At the HSE06 level, AgScS2 [Pnma] (carriers: holes) shows a HSE06 hole effective mass along the lightest direction of 0.55 m_0, a largest eigenvalue of the HSE06 hole effective mass tensor of 1.43 m_0, an assured hole density-of-states effective mass (HSE06) of 0.81 m_0, a N$_{v}$*K* for holes (HSE06) of 1.0, an assured valence-band Fermi surface complexity factor N$_{v}$*K* from HSE06 of 1.0 and a smallest HSE06 direct gap between the top two valence bands near the band edge of 0.15 eV.